First-principles data

Ba2Zn2ClF7 [P21/m] by DFT (r2SCAN) => shear modulus 28.6 GPa, Young's modulus 74.9 GPa, Poisson ratio 0.31, density 5.02 g/cm³, hydrostatic bulk modulus 64.4 GPa, universal anisotropy index 0.44